Calculated properties

When CrMo3S4Se4 (P3m1) is calculated with rVV10, the cell volume V (Z = 1) is 233.6 Å³.

When HO2Yb (Pnma) is calculated with r2SCAN, the cell volume V (16 atoms) is 184.0 Å³.

We ran r2SCAN+rVV10 on In4Te7Se3 (Pm) and found that its cell volume V is 451.4 Å³ and its number of formula units Z is 1.

When cubic InN is calculated with PBE, the cell volume V is 130.7 Å³ and the number of formula units Z is 4.

When Nb3W (Pm-3n) is calculated with HSE06, the cell volume V (Z = 2) is 140.7 Å³ and the volume per atom is 17.59 Å³.

When L12 FePt3 (Pm-3m) is calculated with PET-OMat-S (machine-learned potential) (remark: not the ground state), the cell volume V (4 atoms) is 59.62 Å³ and the volume per atom is 14.91 Å³.

We ran r2SCAN+U on ordered Na0.25Li5.75MnCl8 (C2/m) and found that its cell volume V is 2209 Å³ and its number of atoms in the cell is 120.

When LiS3Ta (C2/m) is calculated with r2SCAN, the cell volume V is 352.0 Å³ and the number of atoms in the cell is 20.